Simulation summary

| crystal | symmetry | system | functional | remark | result | experiment |
|---|---|---|---|---|---|---|
| AmMoO6 | P21/c | - | DFT (r2SCAN) | - | net magnetization 0.19 μB per atom | - |
| Pb2PoI2 | R-3m | - | r2SCAN shifted to the HSE06 gap with spin–orbit coupling | - | theoretical absorption onset relative to the band gap 0.07 eV; absorption threshold for vertical transitions at α = 10 μm⁻¹ 1.48 eV; direct absorption coefficient at 589 nm 46 per μm; maximum theoretical PV efficiency for a 0.5-micrometer-thick absorber (direct absorption only) 18.1 % | - |
| GdCu$_2$O$_4$ | C2/c | - | DFT (r2SCAN) | - | rate of change of the band gap with pressure -4.6 meV/GPa; theoretical derivative of the band gap with respect to ln V 0.77 eV; theoretical dE_g^dir/d ln V 0.56 eV; log-log slope of magnetic moment versus volume 0.04; K 167 GPa | - |
| Pb$_4$ZnTeSe$_4$ | I4/m | - | TM | - | hole conductivity effective mass (directional harmonic mean) 0.409 m_0 | - |
| MnPt$_6$Cu | P4/mmm | - | r2SCAN with spin–orbit coupling | - | MAE/V -2.68 MJ/m³; magnetic anisotropy energy (MAE) -2.0 meV per magnetic atom | - |
| Ca$_2$AgAu$_2$ | Immm | - | DFT (r2SCAN) | - | DOS at E$_F$ with SOC 0.42 per eV per atom | - |
| Mg$_3$ZnO$_4$ | P-43m | (210)-oriented surface, top layer a half-occupied layer of Mg, then 2 O, from the bulk band edges | hybrid DFT (HSE06) | - | VBM depth below vacuum 6.35 eV | - |
| KAu$_4$In$_2$ | I4/mmm | - | DFT (r2SCAN) | - | theoretical band gap E$_g$ 0.00 eV | - |
| Ni$_2$CuAl$_3$ | Cmmm | under an applied pressure of 20 GPa | HISS | - | volume per atom 10.9 Å³ per atom | - |
| Au$_2$AlGaS$_4$ | I-4 | - | AM05 | - | frequency of the lowest Γ-point optical mode (negative values denote imaginary frequencies) -29.46 cm^-1 | - |
| HfMn12 | C2 | - | DFT (r2SCAN) | - | average partial charge on hafnium by Bader partitioning 1.42 e; average partial charge on manganese by Bader partitioning -0.12 e | - |
| tetragonal MgK2SiTe4 | #121 | - | r2SCAN+rVV10 | - | bulk modulus B 22 GPa | - |
| CaHfSiO$_5$ | C2/c | O vacancy defect ($\mathrm{Vac_{O}}$), 4e (0, 0.09, 0.25) | hybrid DFT (HSE06) | further charges may be stable | double donor level (2+/1+) above E$_v$ 4.09 eV; double donor level (2+/1+) below E$_c$ 2.62 eV; donor level (1+/0) above E$_v$ 5.11 eV; donor level (1+/0) below E$_c$ 1.60 eV; acceptor level (0/1−) above E$_v$ 6.14 eV; acceptor level (0/1−) below E$_c$ 0.57 eV | - |
| I41/amd YSi2(001) on Fm-3m TbAs(100) | - | - | r2SCAN+rVV10 | - | interface separation energy 1.07 J/m2; shortest interatomic distance across the interface 2.46 angstrom; Φ(film) − Φ(substrate) 0.51 eV | - |
| ζ-Fe2N-type W$_2$C | - | - | DFT (r2SCAN) | - | heat of formation -0.01 eV per atom | W2C (phase not stated): formation enthalpy -6.3 kcal/mol (298 K, combustion calorimetry) |
| C$_{12}$H$_{12}$N$_2$S$_2$ | P2$_1$ | - | r2SCAN+rVV10 | - | formation energy relative to the convex hull 241 meV/atom; crystal binding energy relative to isolated atoms 4.82 eV per atom; calculated density 1.44 g/cm3 | - |
| GaSe | - | freestanding sheet, 2L, parallel orientation, Se eclipsing Se | DFT (LDA) | - | binding energy per unit area between the two layers 0.066 J/m2 | - |
| C6H12CoN8O8 | P-1 | - | r2SCAN+rVV10 | - | ratio of bulk modulus to shear modulus 2.54; longitudinal sound velocity 4.20 km s⁻¹; v$_t$ 2.13 km s⁻¹; mean sound speed 2.39 km s⁻¹; θ$_D$ 332 K; theoretical minimum κ$_L$ 1.0 W/(m·K) | - |
| B$_7$NP$_6$ | I-4m2 | - | HSEsol | - | theoretical lowest direct bandgap 1.269 eV | - |
| SrLa$_4$Te$_5$ | I4/mmm | - | r2SCAN+rVV10 | - | bulk modulus B 55 GPa | - |
| CsNa$_4$Ag$_3$F$_{12}$ | Im-3 | - | DFT (r2SCAN) | - | heat of formation -2.17 eV per atom | - |
| ScPt$_5$As | P4/mmm | - | rMS-RPBEl | - | volume per atom 16.1 Å³ per atom | - |
| Li2HgO2 | I4/mmm | - | hybrid DFT (HSE06) | - | theoretical band gap E$_g$ 2.16 eV | - |
| Sr$_3$CaIr$_2$O$_9$ | P2$_1$/c | - | DFT (r2SCAN) | - | Sr 4d partial density of states at the Fermi level per eV per Sr atom 0.026; Ca 3d partial density of states at the Fermi level per eV per Ca atom 0.018; Ir 5d partial density of states at the Fermi level per eV per Ir atom 0.72; O 2p partial density of states at the Fermi level per eV per O atom 0.13 | - |